* Cu3 N5 Sr6 (P4₂mc): r2SCAN energy above hull 0.0 meV/atom, cohesive energy 3.93 eV/atom, density 4.79 g/cm³
* Co1 Ir1 La8 Pt2 (P2/m): r2SCAN mean Bader basin volume (La) 30.0 Å³, mean Bader basin volume (Co) 30.0 Å³, mean Bader basin volume (Ir) 39.6 Å³, mean Bader basin volume (Pt) 40.2 Å³
* Ta2B (I4/m), interstitial O: r2SCAN binding energy of one added O atom 0.82 eV, volume that one added O atom takes up 10.3 Å³, change of the cell's net moment with one O atom added 0.00 μB
* As1 Be1 P1 Sn1 (I2₁2₁2₁), Li at the Be position (Li(Be)), in the growth environment that most promotes this defect: r2SCAN with HSE06 band edges formation energy with Fermi level at valence band top (charge 0) 1.39 eV, formation energy with Fermi level at valence band top (charge -1) 1.42 eV
* Br5 Ce1 Y1 (P2₁/m): HSE06 theoretical band gap 0.70 eV
* Sc5As2Se2 (Cmce): r2SCAN states at the Fermi level per eV per atom of its element (Sc 3d) 0.92, states at the Fermi level per eV per atom of its element (As 4s) 0.008, states at the Fermi level per eV per atom of its element (As 4p) 0.070, states at the Fermi level per eV per atom of its element (Se 4p) 0.037
* Pt1 S2 Se2 Sn1 (P-3m1), (0001) biaxial strain, ε = +2%: r2SCAN+D3(BJ) strain normal to the (0001) plane -3.127 %
* Ag1 Rb2 S4 Ta1 (Fddd): r2SCAN+rVV10 (remark: without LO-TO splitting) highest zone-center phonon 430 cm⁻¹
* a-In₀.₆₂Ga₀.₃₈O₁.₅: r2SCAN+rVV10 (remark: a learned potential made the glass) Cahill-Pohl minimum thermal conductivity at 300 K 0.93 W/(m K), Cahill-Pohl minimum thermal conductivity at high temperature 1.0 W/(m K), longitudinal speed of sound 5.12 km/s, transverse speed of sound 2.57 km/s
* C₂H₆KO₁₀P₂V₂ (P-1): r2SCAN+U+rVV10 nearest neighbours (H–O) 0.98 Å, nearest neighbours (H–C) 1.09 Å, nearest neighbours (P–O) 1.52 Å, nearest neighbours (V–O) 1.61 Å, nearest neighbours (K–O) 2.67 Å
* Ba2CdS3 (Immm): PBEsol (remark: doubtful) hole mass (harmonic mean over directions) 0.806 m_e
* Nb4 Ru5 V1 (P4/mmm): r2SCAN mean interband ε2 from 800 to 2500 nm 42